Simulation summary

We ran a dielectric-dependent hybrid + SOC on the β-Ga1.25Al0.75O3/β-Ga2O3 heterojunction grown on β-Ga1.25Al0.75O3(001) and found that its electron barrier from the first layer into the second is -0.687 eV, its theoretical first layer's gap is 5.937 eV and its theoretical second layer's gap is 5.210 eV.
We ran HSE06 + SOC on the Al$_{0.25}$In$_{0.75}$As/gallium antimonide heterojunction grown on GaSb(001) and found that its electron barrier from the first layer into the second is 0.573 eV, its hole barrier from the first layer into the second is -0.615 eV, its theoretical first layer's gap is 0.631 eV and its theoretical second layer's gap is 0.589 eV.
We ran HSE06 + SOC on the In$_{0.8125}$Ga$_{0.1875}$As$_{0.9375}$P$_{0.0625}$/indium arsenide heterojunction grown on GaSb(001) and found that its electron barrier from the first layer into the second is -0.035 eV, its hole barrier from the first layer into the second is 0.056 eV, its theoretical first layer's gap is 0.242 eV and its theoretical second layer's gap is 0.263 eV.
We ran HSE06 + SOC on the InSb$_{0.25}$As$_{0.75}$/GaSb$_{0.875}$As$_{0.125}$ heterojunction grown on InAs(001) and found that its electron barrier from the first layer into the second is 0.677 eV, its hole barrier from the first layer into the second is -0.253 eV, its theoretical first layer's gap is 0.063 eV and its theoretical second layer's gap is 0.487 eV.